Task: estimate the r2SCAN+rVV10 result for glassy Zr0.48Al0.31Hf0.21O1.14N0.47 (remark: a learned potential made the glass).
Answer: vibrational entropy (300 K) 2.12 k_B per atom and zero point energy EZP 74.5 meV per atom